First-principles data

- C2TiZr (P-3m1): PET-OMat-S (machine-learned potential) cell volume per atom 11.6 Å^3/atom
- C2In2NbTa3 (P3m1): r²SCAN cell volume per atom 15.6 Å^3/atom
- Pt3Si (Pm-3m): OFR2 cell volume per atom 14.5 Å^3/atom
- Cu2Li2S4Ti (I-42m): r²SCAN cell volume per atom 18.9 Å^3/atom
- PbPd8Sn3 (Pm), -2% [100] uniaxial strain: PET-OMat-S (machine-learned potential) cell volume per atom 17.5 Å^3/atom
- F6KRb2Ru (C2/m): r²SCAN cell volume per atom 17.8 Å^3/atom
- Cs2O6RbRh (Fm-3m): SevenNet-0 (machine-learned potential) cell volume per atom 21.4 Å^3/atom
- Ag2F8Ni3 (C2/m): r²SCAN+U cell volume per atom 13.6 Å^3/atom